DFT results

PBEsol+SOC gives NiNaO2 (P2_1/c, #14) (remark: other calculations of this phase find no net moment) a total spin moment of 1.00 μB per formula unit.
r²SCAN+rVV10 gives CrHf5 (P4/mmm, #123) (remark: another spin order may be lower) a magnetic moment of 2.52 μB/formula unit.
HSE06 gives rhombohedral perovskite AlBiO3 a total spin moment of 0.00 μB per formula unit.
r²SCAN+U+rVV10 predicts that Tl5CrBr8 (Cmmm) has a magnetic moment of 0.00 μB/formula unit.
r²SCAN+rVV10 predicts that Pd3Mg2O8 (C2/m, #12) has a total moment μ_tot of 0.00 μB per formula unit.
r2SCAN predicts that Ti3ScK4Te8 (R-3m, #166) (remark: the magnetic order is undecided) has a net moment per formula unit of 3.00 μB.
r²SCAN+D4 gives W3MoS8 (P-6m2) a total magnetic moment per formula unit of 0.00 μB.
vdW-DF2 gives MgMnO3 (Cmcm) (remark: not the ground state) a net magnetic moment of 3.0 μB per formula unit.